## CsYNi4As4 (P4/mmm)
r2SCAN results
total spin moment: 0.00 μB per formula unit

## Hf(HPO3)2 (P-3)
r2SCAN+rVV10 results
total spin moment: 0.00 μB per formula unit

## PuCd3 (Pm-3m)
LDA results
remark: not the ground state
total spin moment: 0.00 μB per formula unit

## Ga3AlSb2As2 (P-4m2)
r2SCAN+rVV10 results
total spin moment: 0.00 μB per formula unit

## Sm4NiCd (F-43m)
r2SCAN results
remark: 4f moments left out
total spin moment: 0.00 μB per formula unit

## BaIn2O4 (Fd-3m)
r2SCAN results
total spin moment: 0.00 μB per formula unit

## NiPt (C2/m)
r2SCAN results
total spin moment: 1.3 μB per formula unit

## Mn2Ni2N (Cmmm)
PW91 results
remark: another spin order may be lower
total spin moment: 6.18 μB per formula unit

## AgCoIn2Bi2 (F222)
r2SCAN results
remark: another spin order may be lower
total spin moment: 1.54 μB per formula unit

## YNiF5 (C2/c)
LDA+U results
remark: not the ground state
total spin moment: 2.00 μB per formula unit

## MnNbO4 (Cmmm)
PBEsol results
remark: not the ground state
total spin moment: 4.00 μB per formula unit

## RuO2 (P42/mnm)
AM05 results
total spin moment: 0.00 μB per formula unit

## V2Cr4Si5 (Ibam)
r2SCAN results
total spin moment: 5.24 μB per formula unit

## Cs3Mn2H9 (P63/mmc)
r2SCAN results
total spin moment: 0.00 μB per formula unit

## Bi2Te (P-3m1)
r2SCAN+rVV10 results
total spin moment: 0.00 μB per formula unit

## K3CoF6 (Fm-3m)
PBE+rVV10L results
remark: other calculations of this phase find no net moment
total spin moment: 4.0 μB per formula unit